| formula | space group | system | method | surface electron affinity [eV] |
|---|---|---|---|---|
| cubic Tl₃NbSe₄(111) slab | I4̄3m, no. 217 | terminated by Se over Se, from the bulk band edges | HSE06 | 3.7 |
| GaAlCl4 | P21/c | (001) surface, 9.4 Å film | HSE06 | 2.2 |
| vacancy-ordered double perovskite rubidium hexachloropalladate(111) slab | - | terminated by RbCl₃ over Pd, from the bulk band edges | HSE06 | 5.3 |
| trigonal barium nickel tantalate (Ba₃NiTa₂O₉) | P3̄m1, no. 164 | (0001) surface plane, terminated by a half-occupied layer of Ni over Ba, from the bulk band edges | HSE06 | 0.3 |
| rhombohedral ordered ZnSe₀.₅S₀.₅(112̄0) slab | R3m, no. 160 | terminated by Zn₂SeS over Zn₂SeS, from the bulk band edges | HSE06 | 3.7 |
| orthorhombic Sr₂ZrO₄(101) slab | Pbam, no. 55 | terminated by O over O and Sr, from the bulk band edges | r2SCAN | 0.6 |
| tetragonal ordered CaTe₀.₂Se₀.₈(110) slab | I4/m, no. 87 | terminated by a half-occupied layer of CaTe over CaSe, from the bulk band edges | r²SCAN+rVV10 | 2.9 |
| monoclinic Ba₂Cu₂HfSe₅(311̄) slab | C2/m, no. 12 | terminated by Cu over Ba, from the bulk band edges | HSE06 | 3.4 |
| luzonite Ga₀.₇₅Al₀.₂₅As(110) slab | - | terminated by Ga₂As₂ over GaAlAs₂, from the bulk band edges | HSE06 | 3.8 |
| tetragonal Sr₄BiAsO(110) slab | I4mm, no. 107 | terminated by a half-occupied layer of Sr over Sr₂BiAsO, from the bulk band edges | r²SCAN+rVV10 | 1.1 |
| cubic strontium iron niobate (Sr₂FeNbO₆) | Fm3̄m, no. 225 | (111) surface plane, terminated by a half-occupied layer of Fe over SrO₃, from the bulk band edges | HSE06 | 1.7 |
| cubic PtSnTe(110) slab | P2₁3, no. 198 | terminated by a half-occupied layer of Te over Pt₂SnTe, from the bulk band edges | HSE06 | 4.8 |
| monoclinic chromium niobate (CrNbO₄) | C2/m, no. 12 | (010) surface plane, terminated by CrNbO₄ over CrNbO₄, from the bulk band edges | HSE06 | 3.2 |
| monoclinic Ca₂AlGeAs(010) slab | P2₁/m, no. 11 | 4.2 Å thick film | r2SCAN | 2.9 |
| karrooite (magnesium dititanate) | Cmcm, no. 63 | (001) surface plane, terminated by O over TiO, from the bulk band edges | HSE06 | 3.6 |
| orthorhombic chromium sulfide chloride (CrSCl) | Pmmn, no. 59 | nanosheet, layer number N = 1 | PBEsol+SOC | 5.7 |